Formula	Symmetry	Functional	ΔHf [eV atom⁻¹]
Au₂NaTe₂Tl	No. 164	r²SCAN+rVV10	-0.4